Computed values

We ran PBEsol on AsBiSr$_{2}$Zn (P2$_{1}$/m) and found that its unit cell volume is 309.0 Å³ and its number of atoms in the cell is 10. When Br$_{6}$CdRb$_{2}$Sn (R3) is calculated with r²SCAN, the unit cell volume (hexagonal axes, 30 atoms) is 1060 Å³ and the volume per atom is 35.33 Å³. When AcBa$_{2}$I$_{2}$LaO$_{4}$ (Amm2) is calculated with MACE-MPA-0 (machine-learned potential), the unit cell volume (Z = 2) is 545.0 Å³. We ran r²SCAN on Cu$_{2}$V (Cmcm) and found that its unit cell volume (Z = 4) is 145.1 Å³. When Ge$_{3}$Mg$_{6}$Si (Cm) is calculated with PBEsol, the unit cell volume (40 atoms) is 782.4 Å³. We ran SevenNet-0+D3(BJ) (machine-learned potential) on ReSTe (F-43m) and found that its unit cell volume is 1017 Å³, its number of formula units Z is 16 and its volume per atom is 21.18 Å³. We ran PBEsol on GaMo$_{3}$ (Cmmm) and found that its unit cell volume is 122.8 Å³ and its number of formula units Z is 2. We ran r²SCAN+rVV10 on K2LiAlCl6 (Fm-3m) and found that its unit cell volume (Z = 4) is 903.6 Å³. When Au$_{7}$In$_{3}$ (C2) is calculated with PBE, the unit cell volume (20 atoms) is 387.8 Å³. When Bi$_{2}$O$_{4}$Pb (I4/mmm) is calculated with r²SCAN+rVV10, the unit cell volume is 248.9 Å³ and the number of atoms in the cell is 14. When Co$_{5}$Eu (P6/mmm) is calculated with r²SCAN, the unit cell volume is 85.44 Å³, the number of atoms in the cell is 6 and the volume per atom is 14.24 Å³. When CaClO$_{3}$ScSr (P4/nmm) is calculated with r²SCAN+rVV10, the unit cell volume is 224.3 Å³ and the number of atoms in the cell is 14. When Cl$_{4}$HgTi$_{2}$ (C2/m) is calculated with LDA, the unit cell volume is 313.0 Å³ and the number of atoms in the cell is 14. When AgGaO$_{4}$Zn$_{2}$ (I-42m) is calculated with SevenNet-0 (machine-learned potential), the unit cell volume (16 atoms) is 211.3 Å³ and the volume per atom is 13.21 Å³. When AlLaN$_{4}$Sc$_{2}$ (Pmmm) is calculated with PBEsol, the unit cell volume (8 atoms) is 98.13 Å³. We ran r²SCAN+rVV10 on rubidium germanium chloride (Pna2$_{1}$) and found that its unit cell volume is 600.6 Å³, its number of atoms in the cell is 20 and its volume per atom is 30.03 Å³. When NaCl-type technetium mononitride is calculated with PET-MAD-S 1.6 (machine-learned potential), the unit cell volume (Z = 4) is 78.35 Å³ and the volume per atom is 9.794 Å³. When In4Sb3As (P-43m) is calculated with AM05, the unit cell volume is 270.1 Å³, the number of formula units Z is 1 and the volume per atom is 33.76 Å³. When CoFeZr$_{4}$ (I422) is calculated with r²SCAN, the unit cell volume is 222.0 Å³ and the number of atoms in the cell is 12. When Al$_{6}$As$_{3}$GaP$_{4}$ (R3m) is calculated with r²SCAN, the unit cell volume (hexagonal axes, Z = 3) is 902.4 Å³ and the volume per atom is 21.49 Å³. When the indium aluminum gallium oxide In$_{2}$AlGaO$_{6}$ (P-6m2) is calculated with PBEsol, the unit cell volume is 112.6 Å³, the number of formula units Z is 1 and the volume per atom is 11.26 Å³. When AuPd$_{3}$Sn$_{6}$ (R-3m) is calculated with PET-OMat-S (machine-learned potential), the unit cell volume (hexagonal axes) is 687.2 Å³, the number of formula units Z is 3 and the volume per atom is 22.91 Å³. When BC19N4 (Cm) is calculated with r²SCAN+U+rVV10, the unit cell volume is 422.9 Å³, the number of atoms in the cell is 48 and the volume per atom is 8.810 Å³. When CaO$_{6}$PbTi$_{2}$ (Pmm2) is calculated with PBE, the unit cell volume is 135.7 Å³ and the number of formula units Z is 1. We ran PBE on zinc-blende tin carbide and found that its unit cell volume is 131.0 Å³ and its number of formula units Z is 4. We ran r²SCAN on Co2Ir (Cm) and found that its unit cell volume (Z = 4) is 146.2 Å³ and its volume per atom is 12.18 Å³. When GeIr (Pnma) is calculated with PBEsol, the unit cell volume (Z = 4) is 123.5 Å³. We ran r²SCAN+SOC on TiZn$_{10}$Zr (C2/m) and found that its unit cell volume (24 atoms) is 361.2 Å³ and its volume per atom is 15.05 Å³. When Ag$_{2}$Al (P4/nmm) is calculated with PBEsol, the unit cell volume is 98.41 Å³ and the number of formula units Z is 2. We ran HSE06 on Ba$_{2}$O$_{7}$Sb$_{2}$ (Imma) and found that its unit cell volume is 647.3 Å³ and its number of formula units Z is 4. We ran r²SCAN on AgCd$_{2}$InSe$_{4}$ (I-42m) and found that its unit cell volume is 454.3 Å³ and its number of formula units Z is 2. When NiSbY$_{4}$ (P2$_{1}$/m) is calculated with r²SCAN, the unit cell volume (12 atoms) is 323.9 Å³.